{"formula": "monoclinic Ag₂B₂SSe₃", "sg": "C2", "xc": "DFT-r2SCAN", "B–S nearest-neighbor distance [Å]": 1.92, "B–Se nearest-neighbor distance [Å]": 2.09, "Ag–S nearest-neighbor distance [Å]": 2.58}
{"formula": "monoclinic Na₃NpO₆Sr₂", "sg": "C2/m", "xc": "DFT-r2SCAN", "Np–O nearest-neighbor distance [Å]": 2.15, "Na–O nearest-neighbor distance [Å]": 2.43, "Sr–O nearest-neighbor distance [Å]": 2.50}
{"formula": "hexagonal FeGaTi", "sg": "P6̄2m", "xc": "DFT-r2SCAN", "Fe–Ga nearest-neighbor distance [Å]": 2.55, "Ti–Fe nearest-neighbor distance [Å]": 2.65}
{"formula": "K2PdP2", "sg": "Cmcm", "xc": "r2SCAN+rVV10", "distance between nearest phosphorus atoms [Å]": 2.17, "Pd–P nearest-neighbor distance [Å]": 2.41, "K–P nearest-neighbor distance [Å]": 3.23}
{"formula": "C12H18O5", "sg": "Pc", "xc": "r2SCAN+rVV10", "H–O nearest-neighbor distance [Å]": 0.99, "C–H nearest-neighbor distance [Å]": 1.09, "C–O nearest-neighbor distance [Å]": 1.21, "distance between nearest carbon atoms [Å]": 1.49}
{"formula": "orthorhombic AlNb₂Ta₃", "sg": "Cmmm", "xc": "DFT-r2SCAN", "Ta–Nb nearest-neighbor distance [Å]": 2.77, "Ta–Al nearest-neighbor distance [Å]": 2.84}
{"formula": "tetragonal B₂Co₂Er", "sg": "I4/mmm", "xc": "DFT-r2SCAN", "Co–B nearest-neighbor distance [Å]": 1.98, "Er–B nearest-neighbor distance [Å]": 2.84}
{"formula": "monoclinic LiS₆Sb₂U", "sg": "P2₁/c", "xc": "r2SCAN+rVV10", "Sb–S nearest-neighbor distance [Å]": 2.53, "Li–S nearest-neighbor distance [Å]": 2.58, "U–S nearest-neighbor distance [Å]": 2.59}
{"formula": "orthorhombic As₃Sc₄Te", "sg": "Cmmm", "xc": "DFT-r2SCAN", "Sc–As nearest-neighbor distance [Å]": 2.68, "Sc–Te nearest-neighbor distance [Å]": 2.89}
{"formula": "orthorhombic BaIrSr₃", "sg": "Cmcm", "xc": "r2SCAN+rVV10", "Ba–Ir nearest-neighbor distance [Å]": 2.83, "Sr–Ir nearest-neighbor distance [Å]": 2.91}
{"formula": "monoclinic Br₆Li₅Na", "sg": "C2/m", "xc": "DFT-r2SCAN", "Li–Br nearest-neighbor distance [Å]": 2.68, "Na–Br nearest-neighbor distance [Å]": 2.87}
{"formula": "tetragonal InMg₃Sn₄Sr₂", "sg": "P4̄m2", "xc": "DFT-r2SCAN", "Mg–Sn nearest-neighbor distance [Å]": 2.77, "In–Sn nearest-neighbor distance [Å]": 2.96, "Sr–Mg nearest-neighbor distance [Å]": 3.70}
{"formula": "ZnGa2Se2S2", "sg": "C2", "xc": "DFT-r2SCAN", "Ga–S nearest-neighbor distance [Å]": 2.30, "Zn–S nearest-neighbor distance [Å]": 2.35, "Ga–Se nearest-neighbor distance [Å]": 2.40}
{"formula": "cubic PdRuScY", "sg": "F4̄3m", "xc": "DFT-r2SCAN", "Sc–Ru nearest-neighbor distance [Å]": 2.89, "Y–Pd nearest-neighbor distance [Å]": 2.89, "Y–Ru nearest-neighbor distance [Å]": 2.89}
{"formula": "Cr2Ta2O11", "sg": "R-3m", "xc": "r2SCAN+rVV10", "Cr–O nearest-neighbor distance [Å]": 1.57, "Ta–O nearest-neighbor distance [Å]": 1.90}
{"formula": "Cs2LaPu3O12", "sg": "C2/m", "xc": "DFT-r2SCAN", "Pu–O nearest-neighbor distance [Å]": 1.83, "La–O nearest-neighbor distance [Å]": 2.35, "Cs–O nearest-neighbor distance [Å]": 3.12}
{"formula": "tetragonal B₂Ru₅SbSc₂", "sg": "P4/mbm", "xc": "DFT-r2SCAN", "Ru–B nearest-neighbor distance [Å]": 2.20, "Ru–Sb nearest-neighbor distance [Å]": 2.67, "Sc–B nearest-neighbor distance [Å]": 2.75}
{"formula": "orthorhombic Au₇Cu₅Y", "sg": "Imm2", "xc": "DFT-r2SCAN", "distance between nearest copper atoms [Å]": 2.56, "Cu–Au nearest-neighbor distance [Å]": 2.59, "Y–Au nearest-neighbor distance [Å]": 3.00}
{"formula": "orthorhombic TeTiZr", "sg": "Pnma", "xc": "DFT-r2SCAN", "Ti–Te nearest-neighbor distance [Å]": 2.73, "Zr–Te nearest-neighbor distance [Å]": 2.93}
{"formula": "monoclinic B₂CuF₈", "sg": "C2/m", "xc": "r2SCAN+rVV10", "B–F nearest-neighbor distance [Å]": 1.34, "Cu–F nearest-neighbor distance [Å]": 1.88}
{"formula": "triclinic CuIrS₂", "sg": "P1", "xc": "DFT-r2SCAN", "Cu–S nearest-neighbor distance [Å]": 2.17, "Ir–S nearest-neighbor distance [Å]": 2.36}
{"formula": "MnCoPtGa", "sg": "F-43m", "xc": "DFT-r2SCAN", "Co–Ga nearest-neighbor distance [Å]": 2.59, "Mn–Co nearest-neighbor distance [Å]": 2.59, "Mn–Pt nearest-neighbor distance [Å]": 2.59}
{"formula": "cubic AlF₆Pu", "sg": "Fm3̄m", "xc": "r2SCAN+U", "Al–F nearest-neighbor distance [Å]": 1.81, "Pu–F nearest-neighbor distance [Å]": 2.30}
{"formula": "Hf2Ti3In", "sg": "Pmc21", "xc": "DFT-r2SCAN", "distance between nearest titanium atoms [Å]": 2.88, "Hf–Ti nearest-neighbor distance [Å]": 2.94, "Ti–In nearest-neighbor distance [Å]": 2.94, "Hf–In nearest-neighbor distance [Å]": 3.02}